Calculated properties

[r2SCAN meta-GGA] MgWB4 (magnesium tungsten boride) (P6/mmm): unit cell volume (6 atoms) = 54.24 Å³
[r2SCAN meta-GGA] Pa-Ru-Sn compound Pa2Ru2Sn (P4/mbm): unit cell volume (Z = 2) = 206.2 Å³
[HSE06 hybrid DFT] InCuSiGeO6 (R3): unit cell volume (hexagonal axes, Z = 3) = 280.2 Å³
[GGA-PBEsol] Ca2RuO4 (calcium ruthenium oxide) (Cmce) (remark: doubtful): unit cell volume = 341.4 Å³, number of atoms in the cell = 28
[GGA-PBEsol] Nb-Co-Ti compound NbCo4Ti5 (P4/mmm): unit cell volume = 134.3 Å³, number of atoms in the cell = 10
[r2SCAN meta-GGA] Zn3W3O8 (P213): unit cell volume = 619.9 Å³, number of atoms in the cell = 56
[GGA-PBE] Ge2N2O (Cmc21): unit cell volume (Z = 4) = 287.6 Å³, volume per atom = 14.38 Å³
[MACE-MPA-0 (machine-learned potential)] PtKO6I (P312): unit cell volume (Z = 1) = 145.9 Å³
[r2SCAN meta-GGA] Mn2As7P (P1): unit cell volume = 175.8 Å³, number of formula units Z = 1, volume per atom = 17.58 Å³
[DFT-LDA] zinc-blende ZnS (F-43m): unit cell volume = 148.4 Å³, number of atoms in the cell = 8
[GGA-PBEsol] Ba-Ag-Ga compound BaAgGa6 (P4/mmm): unit cell volume (8 atoms) = 164.2 Å³, volume per atom = 20.52 Å³
[WC] RuSi2 (Fm-3m): unit cell volume = 179.7 Å³, number of atoms in the cell = 12
[r2SCAN+rVV10] GeInSbS4 (R3m): unit cell volume (hexagonal axes) = 478.5 Å³, number of atoms in the cell = 21
[r2SCAN+rVV10] NaInI2 (sodium indium iodide) (R3m): unit cell volume (hexagonal axes, 12 atoms) = 441.0 Å³
[r2SCAN meta-GGA] MnFeGe2 (manganese iron germanide) (Pmm2): unit cell volume = 177.2 Å³, number of formula units Z = 3, volume per atom = 14.77 Å³
[PET-OMat-S (machine-learned potential)] Zr7HfB4N4 (Cm): unit cell volume = 412.0 Å³, number of atoms in the cell = 32, volume per atom = 12.88 Å³